Computed values

Compound & Symmetry & System & Method & Remark & Bulk elastic modulus [GPa] & experiment \\
\hline
CrAl$_3$ & I4/mmm, #139 & - & r²SCAN & - & 102 & - \\
Zr$_4$BN & Imma, #74 & - & r²SCAN & - & 125 & - \\
BaFeF5 & P21/c & - & r2SCAN+U & - & 55 & - \\
Sc$_5$SeS$_4$ & Immm, #71 & - & PBEsol & - & 106 & - \\
C$_{22}$H$_{28}$Cl$_6$O$_9$ & R3m, #160 & - & r2SCAN+rVV10 & - & 15 & - \\
ThB$_4$ (thorium tetraboride) & P4/mbm, #127 & - & r²SCAN & - & 204 & - \\
pyrite-type osmium diselenide & - & - & r²SCAN & - & 172 & - \\
Au$_2$Ge & Fm-3m, #225 & lattice parameters set to Au$_2$Si values & r²SCAN & - & 164 & - \\
LaCu$_5$ & F-43m, #216 & - & PBEsol & - & 114 & - \\
Cu$_6$AlSi & P4/mmm, #123 & - & r²SCAN & - & 160 & - \\
KCo2Se3 & P21/m & - & r²SCAN & - & 32 & - \\
HgSbAs & P3m1, #156 & - & r2SCAN+rVV10 & - & 34 & - \\
Mg3Ag3Au2 & Pmmm & - & r²SCAN & - & 89 & - \\
Rh3Se8 & R-3 & - & r²SCAN & - & 88 & - \\
hcp aluminium & - & - & HSE06 & - & 79 & Al (Fm-3m): bulk modulus = 75.5 GPa (293 K, 99.99% purity) \\
InTi$_4$N$_3$ & P6$_3$/mmc, #194 & - & r²SCAN & - & 203 & - \\
LiTaPtZn & F-43m, #216 & - & r²SCAN & - & 173 & - \\
Pd6PtAg & Fm-3m & - & r²SCAN & - & 180 & - \\
UTa$_2$O$_7$ & Imma, #74 & - & r2SCAN+U & - & 155 & - \\
TaZnAl$_2$ & I4/mmm, #139 & - & SevenNet-l3i5 (machine-learned potential) & - & 133 & - \\
MgHf$_2$Pt$_2$ & P4/mbm, #127 & - & r²SCAN & - & 152 & - \\
Cl6NiV & R3, rhombohedral & - & r2SCAN+U & - & 14 & - \\
MgLa$_2$HfO$_6$ & R3, #146 & - & PBEsol & - & 113 & - \\
BiSbS$_3$ & Pnma, #62 & - & r2SCAN+rVV10 & - & 34 & - \\
As4Se3 & R-3m & - & rVV10 & - & 45 & - \\
Mg$_2$Ga$_2$Sn$_3$ & P-1, #2 & - & PET-MAD-S 1.6 (machine-learned potential) & doubtful & 46 & - \\
Tl$_3$PbCl$_5$ & P4$_1$, #76 & - & r2SCAN+rVV10 & - & 26 & - \\
skutterudite Sn3Ir2Te3 & R-3 & - & r²SCAN & - & 93 & - \\
Cu$_3$GeO$_2$(PO$_4$)$_2$ & P2$_1$/m, #11 & - & r²SCAN & - & 96 & - \\
CsCoC$_4$O$_4$ & I-4, #82 & - & r²SCAN & - & 11 & - \\
CaGeF$_6$ & R-3, #148 & - & r²SCAN & - & 12 & - \\
VCr4Mn5 & P4/mmm & - & r²SCAN & - & 89 & - \\